[r²SCAN + spin-orbit coupling] BaGeB2S6 [P1], electrons: (PF/τ)_max (300 K) = 12 ×10¹⁰ W/(m K² s), (PF/τ)_max (600 K) = 22 ×10¹⁰ W/(m K² s), (PF/τ)_max (900 K) = 25 ×10¹⁰ W/(m K² s)
[r²SCAN+U] Fe3IrO6 [Ia-3]: ρ = 7.13 g/cc
[r²SCAN+rVV10] Ra3Nb2S7 [I4/mmm]: average Bader volume of Ra = 29.7 Å^3, average Bader volume of Nb = 12.3 Å^3, average Bader volume of S = 27.4 Å^3
[r²SCAN with HSE06 band edges] Ti2FePtSb2 [I-42d], O(Sb): unpaired electron count at charge +1 = 2, unpaired electron count at charge 0 = 1, unpaired electron count at charge -3 = 0.00
[r2SCAN] LaYO3 (lanthanum yttrium oxide) [P21/m]: Fröhlich coupling constant α for electrons = 2.49, polaron binding energy for electrons = 156 meV, effective mass of the electron polaron = 1.1 m₀, effective LO phonon energy ħω_LO = 61 meV
[r2SCAN] CaTi4Rh5 [P4/mmm]: V_zz at the Ca nucleus = -5.13 ×10²¹ V/m², Ca quadrupolar asymmetry parameter η_Q = 0.00, magnitude of C_Q(Ca) = 5.06 MHz, highest zero-field quadrupole resonance frequency of the Ca nuclei = 1.09 MHz
[PBEsol] Zn7Se3Te4 [R3m]: hole effective mass (harmonic mean over directions) = 0.222 m₀
[r²SCAN+rVV10] Sn6As2TeS3 [C2/m]: unscreened plasma energy of the conduction electrons = 3.23 eV, unscreened plasma energy (minimum over polarisation directions) = 2.64 eV, lowest plasmon energy ħω_pl = 16.11 eV, opaque-surface solar absorptance α_sol = 44 %, visible transmittance T_vis at a film thickness of 10 nm = 16 %, width of the hyperbolic frequency range = 0.00 eV